Computed values

* In2GaAlSb4 [Cm]: PET-OMAD-S+D3(BJ) (machine-learned potential) unit-cell volume 487.2 Å³, number of atoms in the cell 16, volume per atom 30.45 Å³
* Ta2FeIr2NiZn2 [P-4m2]: PET-OMat-S (machine-learned potential) unit-cell volume (Z = 1) 113.9 Å³, volume per atom 14.24 Å³
* trigonal B8HfNb7S8 [#156]: DFT (r2SCAN) unit-cell volume (Z = 1) 354.0 Å³
* rhombohedral AlCu3 [#166]: DFT (r2SCAN) unit-cell volume (hexagonal axes) 146.5 Å³, number of atoms in the cell 12, volume per atom 12.21 Å³
* cubic Ba6Na2Ni [#225]: DFT (r2SCAN) unit-cell volume (36 atoms) 1938 Å³
* tetragonal FeMn3Ni2 [#123]: DFT-PBEsol unit-cell volume 68.50 Å³, number of atoms in the cell 6
* orthorhombic EuGe2Si2Y4 [#64]: PBE+U unit-cell volume 889.9 Å³, number of atoms in the cell 36
* orthorhombic As3Ga4N [#25]: DFT (r2SCAN) unit-cell volume 155.6 Å³, number of formula units Z 1
* monoclinic K2O6PV [#14]: DFT (r2SCAN) unit-cell volume 646.8 Å³, number of formula units Z 4, volume per atom 16.17 Å³
* orthorhombic Gd11Pd4Zn9 [#65]: PBE+U unit-cell volume 1105 Å³, number of atoms in the cell 48
* rhombohedral Ca4MgSe5 [#166]: DFT-PBEsol unit-cell volume (hexagonal axes, 30 atoms) 726.4 Å³
* orthorhombic Bi4CaTh [#63]: r2SCAN+rVV10 unit-cell volume (Z = 4) 745.7 Å³
* orthorhombic Ge3Si5 [#38]: DFT (LDA) unit-cell volume 329.3 Å³, number of formula units Z 2
* tetragonal Mo3Ru [#123]: OFR2 unit-cell volume 60.12 Å³, number of atoms in the cell 4, volume per atom 15.03 Å³
* trigonal As2B3GaN2 [#156]: GFN1-xTB (tight binding) unit-cell volume (Z = 1) 97.84 Å³
* cubic AgCa2Si [#225]: DFT (r2SCAN) unit-cell volume 380.0 Å³, number of atoms in the cell 16
* orthorhombic CaLuSi2 [#51]: DFT (r2SCAN) unit-cell volume (16 atoms) 345.3 Å³, volume per atom 21.58 Å³
* tetragonal Ag4Na4SSeTe2 [#107]: PET-MAD-S 1.6 (machine-learned potential) unit-cell volume 558.0 Å³, number of formula units Z 2, volume per atom 23.25 Å³
* monoclinic In2Li2S6Si [#9]: DFT (r2SCAN) unit-cell volume 983.0 Å³, number of atoms in the cell 44, volume per atom 22.34 Å³
* Sn2Ge8Se3S3Te4 [Amm2]: DFT (r2SCAN) unit-cell volume 1008 Å³, number of formula units Z 2
* orthorhombic B2MoNb [#38]: DFT (r2SCAN) unit-cell volume (8 atoms) 86.64 Å³, volume per atom 10.83 Å³
* monoclinic Ba3CdInSb4 [#8]: SevenNet-0 (machine-learned potential) unit-cell volume (Z = 2) 661.1 Å³
* rhombohedral BeGeP2 [#160]: DFT (LDA) unit-cell volume (hexagonal axes, Z = 3) 203.4 Å³
* rhombohedral Ag5NiSn2 [#160]: PET-OMat-S (machine-learned potential) unit-cell volume (hexagonal axes) 440.5 Å³, number of atoms in the cell 24